Simulation summary

| Crystal | Symmetry | Functional | ρ$_{ph}$(77 K) from Ziman's formula (r2SCAN, with any SOC correction) [μΩ cm] |
|---|---|---|---|
| Ti$_2$MoIr | No. 225 | the Boltzmann equation for a metal (r2SCAN, scaled by Ziman's formula, with PBEsol's spin-orbit correction) | 2.19 |